Simulation summary

Formula  Space group  Method  Result
tetragonal CuTa  No. 129  r2SCAN+rVV10  conventional cell volume (Z = 2) 58.72 Å³
cubic AgNaS  No. 216  DFT (r2SCAN)  cell volume 246.0 Å³; number of atoms in the cell 12